Calculated properties

We ran MACE-MPA-0 (machine-learned potential) on In2Ga2Se3S (Fmm2) and found that its unit cell volume is 860.4 Å³ and its number of formula units Z is 4.